Calculated properties

When Cu2Na2RbCsP2 [No. 6] is calculated with WC, the cell volume is 209.9 Å³ and the number of formula units Z is 1. When Nb3YO6 [No. 182] is calculated with r²SCAN, the cell volume (Z = 2) is 259.2 Å³ and the volume per atom is 12.96 Å³. We ran r²SCAN+rVV10 on FeC6Sn2N6 [No. 147] and found that its cell volume V is 228.8 Å³, its number of atoms in the cell is 15 and its volume per atom is 15.26 Å³. When Ru2TaTi [No. 225] is calculated with revPBE, the cell volume is 248.2 Å³, the number of atoms in the cell is 16 and the volume per atom is 15.52 Å³. We ran GGA-PBE on HgCr2Ca5 [No. 72] and found that its cell volume V is 993.9 Å³ and its number of atoms in the cell is 32. We ran RPBE on CsScSe2O6 [No. 62] (remark: it relaxed far from the starting structure) and found that its unit cell volume (40 atoms) is 796.0 Å³. When FeCo2Au4 [R-3m] is calculated with GGA-PBEsol, the unit cell volume (hexagonal axes, Z = 3) is 307.7 Å³. We ran r²SCAN on BiInK2I6 [No. 146] and found that its unit-cell volume (hexagonal axes, Z = 3) is 1422 Å³. We ran GGA-PBEsol on Mg6TeS4Se [Cm] and found that its unit-cell volume (Z = 2) is 591.2 Å³ and its volume per atom is 24.63 Å³. We ran r²SCAN on Mn2KH5 [No. 150] and found that its cell volume (8 atoms) is 120.5 Å³ and its volume per atom is 15.06 Å³. When Bi2OS2 [P4/nmm] is calculated with HSE06+D3, the unit cell volume is 208.3 Å³, the number of atoms in the cell is 10 and the volume per atom is 20.83 Å³. We ran r²SCAN on Sn2ScY3 [No. 72] and found that its volume of the conventional unit cell is 668.2 Å³ and its number of atoms in the cell is 24. When Bi4SSe5 [C2/m] is calculated with r²SCAN, the cell volume is 614.2 Å³ and the number of formula units Z is 2. When bromine (Br) [No. 64] is calculated with LDA, the unit cell volume (8 atoms) is 219.3 Å³ and the volume per atom is 27.41 Å³. We ran r²SCAN+D4 on Hg3CdSTe3 [No. 38] and found that its unit cell volume is 519.3 Å³ and its number of formula units Z is 2. We ran GGA-PBE on B1 cadmium(II) sulfide and found that its volume of the unit cell is 166.4 Å³ and its number of atoms in the cell is 8. We ran PET-OMat-S (machine-learned potential) on Co2GeSi [No. 31] and found that its unit cell volume is 100.0 Å³ and its number of atoms in the cell is 8. We ran GGA-PBEsol on Y3Al3In2N8 [P2/m] and found that its unit-cell volume (16 atoms) is 192.8 Å³. We ran r²SCAN on IrPtAlSi3 [R3m] and found that its cell volume (hexagonal axes) is 282.8 Å³ and its number of atoms in the cell is 18. When PdMgSr [No. 62] is calculated with PET-MAD-S 1.6 (machine-learned potential), the unit-cell volume (12 atoms) is 300.0 Å³. We ran r²SCAN on FeNi2S3 [No. 189] and found that its unit cell volume is 517.7 Å³ and its number of formula units Z is 6. When SbGe2BiSe5 [P3m1] is calculated with rev-vdW-DF2, the cell volume V is 233.4 Å³ and the number of atoms in the cell is 9. When AgNiCo2 [No. 11] is calculated with GGA-PBEsol, the unit cell volume (Z = 2) is 96.53 Å³ and the volume per atom is 12.07 Å³. When LiH2OCl [No. 51] is calculated with TM, the unit cell volume (10 atoms) is 107.7 Å³ and the volume per atom is 10.77 Å³. When C12H17N3O3 [P-1] is calculated with r²SCAN+rVV10, the cell volume V is 590.8 Å³ and the number of formula units Z is 2. When η-uranyl oxide is calculated with r²SCAN+rVV10, the cell volume is 211.3 Å³ and the number of formula units Z is 4. We ran GGA-PBE on sanmartinite (zinc tungstate) and found that its unit cell volume is 136.7 Å³ and its number of formula units Z is 2. We ran GGA-PBEsol on Al2Ge2O7 [No. 15] and found that its volume of the unit cell (44 atoms) is 507.9 Å³ and its volume per atom is 11.54 Å³. When HfTiAu2 [P4mm] is calculated with HSE06, the unit-cell volume is 72.25 Å³, the number of atoms in the cell is 4 and the volume per atom is 18.06 Å³. We ran r²SCAN on AgSc2La [No. 99] and found that its unit cell volume (4 atoms) is 103.5 Å³. When InAlAs2 [Pna21] is calculated with r²SCAN+rVV10, the unit cell volume is 403.0 Å³ and the number of formula units Z is 4. We ran r²SCANh on ScAsS [No. 62] and found that its unit-cell volume (12 atoms) is 236.2 Å³.